DFT results

film of Ta3W on a-Al2O3 / DFT-r2SCAN (remark: a learned potential made the glass; this method failed a lab check: effective work function on HfO₂) / effective work function (EWF): 3.858 eV